Calculated properties

- monoclinic CaV$_{2}$O$_{6}$ in C2/m: r2SCAN meta-GGA self-trapped electron level depth 1.39 eV, self-trapping energy of the electron polaron 0.58 eV